Simulation summary

formula; symmetry; case; theory; Drude plasma energy ħω_p [eV]
Mg5Cd6; Cmmm; -; r2SCAN, from the optical spectrum; 6.55
Ba8Pt5; Amm2; -; r2SCAN, from the optical spectrum; 1.76
Ti3SnN; Pm-3m; -; r2SCAN, from the optical spectrum; 3.53
hexagonal Sr-Ni-In compound Sr6NiIn2; #189; wavelength: 633, thickness: 10; PBEsol, from the optical spectrum; 1.92
trigonal Sc2HCl2; #164; -; r2SCAN, from the optical spectrum; 2.10
trigonal aluminum selenide Al3Se4; #164; -; r2SCAN+rVV10, from the optical spectrum; 3.33
tetragonal La-In compound La4In3; #139; -; r2SCAN, from the optical spectrum; 2.82
NiCu3Ga4Al4; R-3m; -; r2SCAN, from the optical spectrum; 7.66
full-Heusler Ni2MnAl; -; -; r2SCAN, from the optical spectrum; 6.84